First-principles data

According to r2SCAN, Hf3Zr2Hg4C4 [R-3m] has a cell volume (hexagonal axes) of 651.7 Å³, a number of formula units Z of 3 and a volume per atom of 16.71 Å³.
At the PBE level, Nb3Ta2HfN6 [Cm] shows a cell volume (24 atoms) of 264.3 Å³.